Formula & Space group & Theory & S$_{vib}$(50 K) [J/(mol K)] & S$_{vib}$(100 K) [J/(mol K)] & S$_{vib}$(200 K) [J/(mol K)] & S$_{vib}$(298 K) [J/(mol K)] & S$_{vib}$(600 K) [J/(mol K)] & S$_{vib}$(1000 K) [J/(mol K)] \\
\hline
monoclinic SrVO$_{3}$ & P2$_{1}$/m & r2SCAN+U & 7.5 & 28.0 & 70.5 & 105.5 & 181.0 & 241.5 \\
α2-Ti$_{3}$Al & - & r²SCAN & 3.2 & 21.2 & 65.2 & 98.8 & 164.8 & 214.8 \\
WPt2 & Immm & r²SCAN & 10.8 & 39.9 & 83.7 & 111.9 & 163.2 & 201.3 \\
Al6(BO3)5F3 & P63/m & r²SCAN & 6 & 35 & 157 & 296 & 655 & 983 \\